Simulation summary

Zn10Fe3P11S36 [P1] by r²SCAN+rVV10 -> gain of a non-collinear order over the lowest collinear one 1.2 meV per magnetic atom, gain of a non-collinear order with the crystal held 0.6 meV per magnetic atom, gain of a non-coplanar order over the lowest flat or collinear one 0.0 meV per magnetic atom, gain of the lowest order found, collinear or not, over the try's own 1.2 meV per magnetic atom, angle between the nearest spins that lie on no one line 5 °, net moment per magnetic atom with spins free to turn 0.69 μB